Calculated properties

According to r²SCAN, Cu3Al (space group P63/mmc) has a resistivity at 300 K (a) of 5.0 μΩ cm and a resistivity at 300 K (c) of 3.4 μΩ cm.
According to HSE12, monoclinic AlGaS2Se (space group #8) ((100) in-plane biaxial strain of +1%) has a lowest optical phonon at the zone centre (negative if imaginary) of 91.11 cm⁻¹.
At the WC level, tetragonal BiY2S2 (space group #139) shows a computed band gap of 0.0 eV.
At the r²SCAN level, tetragonal Ga4InPt3Y2 (space group #115) shows an electrons per atom (filled shells, Y 4d) of 1.9, a band centre from the Fermi level (filled shells, Y 4d) of -2.48 eV, an electrons per atom (filled shells, Pt 5d) of 9.0, a band centre from the Fermi level (filled shells, Pt 5d) of -3.67 eV, an electrons per atom (filled shells, In 5s) of 0.9 and a band centre from the Fermi level (filled shells, In 5s) of -6.82 eV.